First-principles data

Q: What does DFT (r2SCAN) give for CN2Ti3 (space group No. 71)?
A: The modulus of elasticity in shear is 208 GPa and the E is 502 GPa.

Task: estimate the rMS-RPBEl result for a Ni substitutional on Nb (Ni_Nb) (6-fold site) in Nb3Si2 (space group No. 127) (sublattice concentration 1/18).
Answer: DOS near EF (about ±0.4 eV) 0.497 states/eV per atom

Q: What does r2SCAN+rVV10 give for tetragonal BaNb4O6 (001) grown on cubic GaSb (110)?
A: The smallest cross-interface atomic separation is 2.94 Å and the interface dipole potential is -0.79 eV.

Q: What does MACE-MPA-0 (machine-learned potential) give for Mg3ZnSe4 (space group Cm)?
A: The enthalpy of formation is -1.1 eV/atom.